First-principles data

Hf6Zr2Fe (P-62m) / r²SCAN / average Bader charge of Hf: 0.52 e / average Bader charge of Zr: -0.50 e / average Bader charge of Fe: -2.15 e
Ca2LaAgSe4 (P2/m), mobile electrons / HSE06 with spin–orbit coupling / peak relaxation-time-normalized power factor at 300 K: 7.7 ×10¹⁰ W/(m K² s) / peak relaxation-time-normalized power factor at 600 K: 18 ×10¹⁰ W/(m K² s) / peak relaxation-time-normalized power factor at 900 K: 27 ×10¹⁰ W/(m K² s)